crystal & space group & system & theory & remark & result & experiment \\
\hline
trigonal ZnRa$_{3}$Ge$_{2}$O$_{8}$ & No. 164 & - & DFT-r2SCAN & - & modulus of the germanium nuclear quadrupole coupling e²Qq/h 33.2 MHz; max. NQR freq. (Ge) 5.54 MHz & - \\
bilayer with WSeS on top of WSe$_{2}$ & - & - & r2SCAN+rVV10 with HSE06 band edges & this method failed a lab check: barrier for holes & valence band step from the top layer to the bottom layer 0.643 eV & - \\
tetragonal Zn$_{5}$Au$_{2}$Mn & No. 139 & - & DFT-r2SCAN & - & electric field gradient V$_{zz}$ at Mn 0.84 ×10²¹ V/m²; EFG asymmetry parameter η at the Mn site 0.00; modulus of the manganese nuclear quadrupole coupling e²Qq/h 6.72 MHz; max. NQR freq. (Mn) 2.02 MHz & - \\
Sr2Au4InAl3 & P-4m2 & - & DFT-r2SCAN & - & imaginary part of the dielectric constant due to interband transitions at 0.5 eV 113; imaginary part of the dielectric constant due to interband transitions at 0.75 eV 56; imaginary part of the dielectric constant due to interband transitions at 1 eV 34; imaginary part of the dielectric constant due to interband transitions at 1.25 eV 26; imaginary part of the dielectric constant due to interband transitions at 1.5 eV 23; imaginary part of the dielectric constant due to interband transitions at 2 eV 19 & - \\
orthorhombic PbRbPS$_{4}$ & No. 62 & - & r2SCAN+rVV10 & - & energy above the convex hull 0.0 meV per atom; energy of cohesion 3.66 eV per atom; calculated density 4.06 g/cm3; E$_{form}$ (SOC) -0.796 eV per atom & PbRbPS4 (phase not stated): density = 4.053 g/cm³ (153 K, X-ray density, below the 182-184 K transition) \\
orthorhombic Ni$_{3}$MoP$_{2}$ & No. 26 & - & DFT-r2SCAN & - & mean atomic volume 11.6 Å³ per atom & - \\
tetragonal Mg$_{2}$NF & No. 141 & vacancy on the nitrogen sublattice, at the chemical potential limit most favorable to the defect & r2SCAN with HSE06 band edges & further charges may be stable & energy of defect formation with the Fermi level at the gap centre 1.31 eV & - \\
rhombohedral Ag$_{2}$Pt$_{7}$Y$_{3}$ & No. 166 & - & DFT-r2SCAN & - & imaginary part of the dielectric constant due to interband transitions at 0.5 eV 84; imaginary part of the dielectric constant due to interband transitions at 0.75 eV 59; imaginary part of the dielectric constant due to interband transitions at 1 eV 44; imaginary part of the dielectric constant due to interband transitions at 1.25 eV 37; imaginary part of the dielectric constant due to interband transitions at 1.5 eV 31; imaginary part of the dielectric constant due to interband transitions at 2 eV 22 & - \\
tetragonal SnHgRb$_{2}$Se$_{4}$ & No. 121 & - & at 0 K, r2SCAN & - & maximum clamped Pockels coefficient r^S 1.94 pm/V; maximum clamped n³r/ε (ε along the applied field) 2.65 pm/V; constant-strain EO figure of merit n³r in the most favorable direction 23.9 pm/V & - \\
tetragonal Pd$_{5}$ScTe & No. 123 & - & DFT-r2SCAN & - & shear modulus 44 GPa; Young's modulus (Y) 118 GPa & - \\
tetragonal NiMg$_{2}$LaBa & No. 123 & - & DFT-r2SCAN & - & theoretical VBM–CBM gap 0.00 eV & - \\
orthorhombic ordered Cd$_{0.75}$Zn$_{0.25}$O & No. 65 & - & DFT-r2SCAN & has imaginary modes; may be too low, without LO-TO splitting & ω$_{max}$ 520 cm^-1 & - \\